Simulation summary

Formula	Space group	Method	Unit cell volume (Z = 4) [Å³]	Volume per atom [Å³]
CsCdAl2P3	Ama2	r2SCAN	682.4	24.37